First-principles data

Calculations on orthorhombic SrLuCuS3 (space group Cmcm, #63) with r2SCAN+rVV10 yield an energy of formation of -1.95 eV per atom.
Calculations on monoclinic K3NpO4(O2) (space group P21/c, #14) with HSE yield a computed band gap of 2.46 eV.
With r²SCAN, we obtain for hexagonal Hf5Si3N (10-10) (space group P63/mcm, #193) (outermost layer Si, subsurface Hf) a surface energy of 2.17 J/m².
Calculations on triclinic Ba2Zn7F18 (space group P-1, #2) with r²SCAN yield a strongest infrared line of 294 cm-1, a strongest infrared line's intensity of 644 km/mol, a total infrared intensity of 5876 km/mol and a highest polar longitudinal frequency of 525 cm-1.
Calculations on monoclinic CuHgI2 (space group P2/m, #10) with r2SCAN+rVV10 yield a volume of 32.5 Å³ per atom.
Calculations on hexagonal VSi2 with PBEsol+DMFT at 600 K with a fixed double counting yield a magnetic ions' share of the states at the poorer edge of the gap by DMFT, taken as 0 if there is no gap or a wide band sets it of 0.00 %.
Calculations on Rb2Pb(OH)6 (space group R-3) with r²SCAN yield a volume of 11.8 Å³ per atom.
With HSE, we obtain for monoclinic RbNbO(P2O7) (space group P21/c, #14) a computed least direct gap of 5.13 eV and a computed band gap with spin-orbit coupling of 5.13 eV.
With r2SCAN+rVV10, we obtain for Cs2SnOS2 (space group C2/m) a distance to the next valence band of 0.01 eV.
Calculations on tetragonal YScTa2Ge2 (space group P4mm, #99) with r²SCAN yield an energy of formation of -0.67 eV per atom.
Calculations on monoclinic La8RuAu2 (space group C2/m, #12) with r²SCAN yield an elastic constant (C46) of 2.8 GPa.
With r2SCAN+rVV10, we obtain for RbPbBiBr6 (space group P-31c) an electron density of states mass of 0.73 m_e, an effective density of conduction states at 300 K of 1.6e+19 per cm³, a distance to the next conduction band of 0.07 eV, a hole mass of 9.7 m_e, a hole density of states mass of 13 m_e and an effective density of valence states at 300 K of 1.2e+21 per cm³.
With r²SCAN, we obtain for orthorhombic Ca2RhPdSn4 (space group Amm2, #38) an absorption of a small sphere in water (400 to 700 nm) of 17 μm²/μm³ and an absorption of a small sphere in water (700 to 1350 nm) of 7.8 μm²/μm³.
Calculations on SnGe6Si (space group I-4) with r2SCAN+rVV10 yield an energy of formation of 0.03 eV per atom.
With r2SCAN+rVV10, we obtain for tetragonal ZnB2Se4 (space group I-4, #82) a bulk modulus of 74 GPa.
With r²SCAN, we obtain for monoclinic BaCa2F6 (space group C2/m, #12) a mean Bader basin volume (Ba) of 25.4 Å³, a mean Bader basin volume (Ca) of 12.2 Å³ and a mean Bader basin volume (F) of 18.2 Å³.